[r2SCAN] Sc₃NiAl₅ (P6̄2m, hexagonal): states at the Fermi level = 0.30 per eV per atom